First-principles data

compound, space group, functional, result
ThUO4, R-3m, r²SCAN+U, energy above the convex hull 15 meV atom⁻¹; theoretical density 10.41 g cm⁻³
C10H12MnN2O6, C2/c, r²SCAN+rVV10, energy above the convex hull 132 meV atom⁻¹; energy of cohesion 4.94 eV per atom; theoretical density 2.02 g cm⁻³